Crystal, Space group, Functional, Result
NaLi2AsO4, Pmn21, r2SCAN meta-GGA, volume 11.4 Å^3/atom
Sr4Bi2O9, P21/c, r2SCAN meta-GGA, modulus of elasticity in shear 51.0 GPa; modulus of elasticity in tension 132 GPa; Poisson's ratio 0.29; ρ 6.55 g/cm³; bulk modulus −V(∂P/∂V) 105 GPa; universal anisotropy index (5G_V/G_R + K_V/K_R − 6) 0.21
Hf3ZrGe2, Fmm2, r2SCAN meta-GGA, N(E_F) 0.42 per eV per atom
Li2HfTeO6, R3, r2SCAN meta-GGA, energy above the convex hull 0.0 meV per atom; E_coh 5.21 eV atom⁻¹; ρ 6.52 g/cm³; spin-orbit-corrected formation energy per atom -2.317 eV atom⁻¹